{"compound": "RaPbSi2O6", "space_group": "Cmcm", "system": "at 300 K", "method": "r²SCAN", "third- to second-order force ratio F3/F2 in percent at classical thermal displacements": 13}
{"compound": "NaPtF₅", "space_group": "C2/c", "method": "r2SCAN with spin–orbit coupling", "valence-band spin-splitting energy [meV]": 0.00, "valence-band spin-splitting constant [eV Å]": 0.00, "conduction band spin-splitting energy [meV]": 0.00, "conduction band spin splitting parameter αc [eV Å]": 0.00}